First-principles data

InLuO3 (Cmcm)
functional: GGA-PBEsol
unit-cell volume (Z = 4): 240.2 Å³
volume per atom: 12.01 Å³

AgAlSiTe3Se (P1, No. 1)
functional: DFT-LDA
unit-cell volume: 189.8 Å³
number of atoms in the cell: 7

BaSrHf2O6 (Fm-3m, No. 225)
functional: MACE-MPA-0 (machine-learned potential)
unit-cell volume: 581.5 Å³
number of formula units Z: 4
volume per atom: 14.54 Å³

Ti3S4Te2 (C2/m)
functional: r²SCAN+D3(BJ)
unit-cell volume: 413.0 Å³
number of atoms in the cell: 18
volume per atom: 22.94 Å³

ZrTiNSe (R3m, No. 160)
functional: PET-OMat-S (machine-learned potential)
unit-cell volume (hexagonal axes): 176.2 Å³
number of formula units Z: 3

NbIr (P21/m)
functional: GGA-PBEsol
unit-cell volume (4 atoms): 62.93 Å³
volume per atom: 15.73 Å³

InGa3P2Sb2 (P3m1)
functional: HSE
unit-cell volume (8 atoms): 207.3 Å³

ZrTeO4 (P2_1/c, No. 14)
functional: r²SCAN
unit-cell volume (Z = 4): 323.0 Å³

Hf3Ru3Ge2P (P-62m, No. 189)
functional: r²SCAN
unit-cell volume (Z = 1): 141.8 Å³

SrAl2H2 (P-3m1, No. 164)
functional: r²SCAN
unit-cell volume (5 atoms): 84.40 Å³
volume per atom: 16.88 Å³

rock-salt AlP (Fm-3m)
functional: GGA-PBEsol
unit-cell volume (Z = 4): 128.1 Å³

Cs4BiNbBr12 (R-3m, No. 166)
functional: GGA-PBE
unit-cell volume (hexagonal axes, 54 atoms): 2250 Å³

δ′-NbN (P63/mmc)
functional: GGA-PBEsol
unit-cell volume (Z = 2): 41.75 Å³
volume per atom: 10.44 Å³

BaThO3 (Imma, No. 74)
functional: r²SCAN+rVV10
unit-cell volume (20 atoms): 362.8 Å³

SrAg2Se2 (P-3m1, No. 164)
functional: r²SCAN+rVV10
unit-cell volume: 121.8 Å³
number of formula units Z: 1
volume per atom: 24.36 Å³

Mg2Rh4GaSi (P4/mmm, No. 123)
functional: MACE-MPA-0 (machine-learned potential)
unit-cell volume: 111.8 Å³
number of atoms in the cell: 8

CuAlSn2 (C2/m, No. 12)
functional: r²SCAN
unit-cell volume: 3715 Å³
number of atoms in the cell: 152

Hf4Zr2In3C3 (C2/c, No. 15)
functional: r²SCAN
unit-cell volume: 856.8 Å³
number of atoms in the cell: 48

TiSi (Cmcm, No. 63)
functional: DFT-LDA
unit-cell volume: 113.8 Å³
number of atoms in the cell: 8
volume per atom: 14.23 Å³

La4Ga2Sn5 (P2/m, No. 10)
functional: r²SCAN
unit-cell volume (Z = 1): 314.2 Å³
volume per atom: 28.56 Å³

Pt9Li2Ag (P-3m1)
functional: r²SCAN
unit-cell volume (Z = 1): 177.5 Å³

TiOI (Pmmn, No. 59)
functional: rev-vdW-DF2
unit-cell volume (Z = 2): 124.3 Å³

In2PSb (P-4m2, No. 115)
functional: PBE+D3(BJ)
unit-cell volume: 119.2 Å³
number of atoms in the cell: 4

CuHgGaTe3 (Cm, No. 8)
functional: GGA-PBEsol
unit-cell volume: 349.6 Å³
number of formula units Z: 2
volume per atom: 29.14 Å³